Formula & Space group & Theory & Result \\
\hline
RbCdPO$_4$ & P2$_1$/m, #11 & DFT-r2SCAN & principal component of the electric field gradient at the rubidium site -4.57 ×10²¹ V/m²; electric field gradient asymmetry η at the rubidium nucleus 0.57; absolute value of eQV_zz/h at the rubidium nucleus 14.7 MHz; Rb NQR frequency ν$_{NQR}$ (highest line) 7.76 MHz; principal component of the electric field gradient at the cadmium site -2.94 ×10²¹ V/m²; electric field gradient asymmetry η at the cadmium nucleus 0.81 \\
Zr$_5$Sn$_3$O & P6$_3$/mcm, #193 & DFT-r2SCAN & principal component of the electric field gradient at the tin site -14.1 ×10²¹ V/m²; electric field gradient asymmetry η at the tin nucleus 0.94; principal component of the electric field gradient at the oxygen site -0.34 ×10²¹ V/m²; electric field gradient asymmetry η at the oxygen nucleus 0.00; absolute value of eQV_zz/h at the oxygen nucleus 0.212 MHz; O NQR frequency ν$_{NQR}$ (highest line) 0.064 MHz \\
MnAl$_3$ & P4$_2$/mnm, #136 & DFT-r2SCAN & principal component of the electric field gradient at the manganese site 2.59 ×10²¹ V/m²; electric field gradient asymmetry η at the manganese nucleus 0.85; absolute value of eQV_zz/h at the manganese nucleus 20.7 MHz; Mn NQR frequency ν$_{NQR}$ (highest line) 5.61 MHz \\
Th$_6$AsSe$_2$S$_3$ & C2/m, #12 & DFT-r2SCAN & principal component of the electric field gradient at the arsenic site 0.10 ×10²¹ V/m²; electric field gradient asymmetry η at the arsenic nucleus 0.57; absolute value of eQV_zz/h at the arsenic nucleus 0.716 MHz; As NQR frequency ν$_{NQR}$ (highest line) 0.377 MHz; principal component of the electric field gradient at the selenium site 1.12 ×10²¹ V/m²; electric field gradient asymmetry η at the selenium nucleus 0.07 \\
KVO$_2$(SeO$_4$)·3H$_2$O & P2$_1$, #4 & DFT-r2SCAN & principal component of the electric field gradient at the potassium site -1.40 ×10²¹ V/m²; electric field gradient asymmetry η at the potassium nucleus 0.77; absolute value of eQV_zz/h at the potassium nucleus 2.04 MHz; K NQR frequency ν$_{NQR}$ (highest line) 1.12 MHz; principal component of the electric field gradient at the vanadium site -7.10 ×10²¹ V/m²; electric field gradient asymmetry η at the vanadium nucleus 0.85 \\
MnNi$_9$Ga$_2$ & P4/mmm, #123 & DFT-r2SCAN & principal component of the electric field gradient at the manganese site -0.03 ×10²¹ V/m²; principal component of the electric field gradient at the gallium site -0.06 ×10²¹ V/m²; electric field gradient asymmetry η at the gallium nucleus 0.00; absolute value of eQV_zz/h at the gallium nucleus 0.257 MHz; Ga NQR frequency ν$_{NQR}$ (highest line) 0.129 MHz \\
Zr$_5$Fe$_6$Al & Immm, #71 & DFT-r2SCAN & principal component of the electric field gradient at the aluminum site 0.44 ×10²¹ V/m²; electric field gradient asymmetry η at the aluminum nucleus 0.88; absolute value of eQV_zz/h at the aluminum nucleus 1.54 MHz; Al NQR frequency ν$_{NQR}$ (highest line) 0.417 MHz \\
DyMn$_2$Ge$_2$ & I4/mmm, #139 & DFT-r2SCAN & principal component of the electric field gradient at the manganese site -0.16 ×10²¹ V/m²; electric field gradient asymmetry η at the manganese nucleus 0.57; absolute value of eQV_zz/h at the manganese nucleus 1.31 MHz; Mn NQR frequency ν$_{NQR}$ (highest line) 0.372 MHz; principal component of the electric field gradient at the germanium site 9.08 ×10²¹ V/m²; electric field gradient asymmetry η at the germanium nucleus 0.00 \\
VPdAu$_6$ & P4/mmm, #123 & DFT-r2SCAN & principal component of the electric field gradient at the vanadium site -0.67 ×10²¹ V/m²; absolute value of eQV_zz/h at the vanadium nucleus 0.844 MHz; V NQR frequency ν$_{NQR}$ (highest line) 0.180 MHz; principal component of the electric field gradient at the palladium site 2.30 ×10²¹ V/m²; electric field gradient asymmetry η at the palladium nucleus 0.09 \\
SrPdZn11 & C2/m & DFT-r2SCAN & principal component of the electric field gradient at the strontium site -2.96 ×10²¹ V/m²; electric field gradient asymmetry η at the strontium nucleus 0.85; absolute value of eQV_zz/h at the strontium nucleus 21.8 MHz; Sr NQR frequency ν$_{NQR}$ (highest line) 3.41 MHz \\
Tb$_2$OS$_2$ & P2$_1$/c, #14 & DFT-r2SCAN & principal component of the electric field gradient at the oxygen site -1.08 ×10²¹ V/m²; electric field gradient asymmetry η at the oxygen nucleus 0.39; absolute value of eQV_zz/h at the oxygen nucleus 0.670 MHz; O NQR frequency ν$_{NQR}$ (highest line) 0.195 MHz \\
Bi$_2$(CO$_3$)$_3$ (bismuth(III) carbonate) & I2$_1$3, #199 & DFT-r2SCAN & principal component of the electric field gradient at the bismuth site 6.05 ×10²¹ V/m²; electric field gradient asymmetry η at the bismuth nucleus 0.00; absolute value of eQV_zz/h at the bismuth nucleus 61.7 MHz; Bi NQR frequency ν$_{NQR}$ (highest line) 10.3 MHz; principal component of the electric field gradient at the carbon site 3.85 ×10²¹ V/m²; electric field gradient asymmetry η at the carbon nucleus 0.23 \\